SiO2 [Ibam, no. 72], Bi-on-Si substitution
functional: the study of a defect (r²SCAN, along one configuration coordinate)
defect emission linewidth (FWHM) at room temperature: 0.76 eV
defect Huang-Rhys factor S: 11.9

Rh4YGe2 [Pnma, no. 62]
functional: r2SCAN
nearest-neighbour bond length d(Rh–Ge): 2.38 Å
nearest-neighbour bond length d(Y–Rh): 2.78 Å

CuU2Si2O10(OH)2·6H2O [P-1]
functional: r2SCAN
energy offset ΔE to the next same-spin valence band: 0.36 eV
energy spacing ΔE between the α- and β-spin valence-band tops: 0.39 eV

Mn2GaN [P63/mmc]
functional: SCAN
net magnetization: 0.0 μB/atom

In2Ba4Te2S5 [P4/mbm, no. 127]
functional: r²SCAN+rVV10
direction-averaged coefficient of linear thermal expansion (CLTE) at room temperature: 15.9 ppm/°C
mean linear CTE at room temperature (full QHA): 17.2 ppm/°C
average Gruneisen parameter at room temperature: 1.36
isochoric temperature derivative of pressure at room temperature: 1.8 MPa/K
zero-point volume expansion: 0.43 % of volume
volume V at room temperature: 30.21 Å^3/atom

C16H14N2O4 [P-1, no. 2]
functional: r²SCAN+rVV10
energy above the convex hull: 215 meV per atom
cohesive energy: 5.14 eV/atom
mass density: 1.51 g/cm3

Ga4BaO7 [P63/m, no. 176], (10-11) face, top layer half a layer of O, then Ba (out of BaO2), 2 O (out of BaO2), Ga, Ga, O, half a layer of O and Ga
functional: r2SCAN
surface energy: 1.3 J/m²

NiS2 [Pnnm, no. 58]
functional: r2SCAN
energy above the convex hull: 8 meV per atom
cohesive energy: 3.94 eV/atom
mass density: 4.35 g/cm3
lab value: NiS2 (vaesite, Pa-3): density = 4.47 g/cm³ (from X-ray cell)